compound & case & method & remark & average lattice thermal conductivity at 600 K (BTE, r2SCAN+U) with the atomic mass of one element changed [W/m-K] & lattice thermal conductivity along the most conductive direction at 600 K from the Boltzmann transport equation (r2SCAN+U, atomic mass of one element changed) [W/m-K] & smallest principal value of the lattice thermal conductivity tensor at 600 K from the Boltzmann transport equation with r²SCAN+U and a modified mass for one element [W/m-K] & ratio of highest to lowest directional lattice thermal conductivity at 600 K from the Boltzmann transport equation with r2SCAN+U and a modified atomic mass for one element & average isotopically pure lattice thermal conductivity at 600 K (BTE, r2SCAN+U, atomic mass of one element modified) [W/m-K] & κ_L along a at 600 K (r2SCAN+U BTE, one element's mass changed) [W/m-K] \\
\hline
magnesiochromite (Cr2MgO4) & temperature: 600, mass of: Mg, mass: 200.0 & Boltzmann equation in r2SCAN+U, with Mg's mass set to 200 & without scattering by spins & 15.46 & 15.46 & 15.46 & 1.00 & 16.24 & 15.46 \\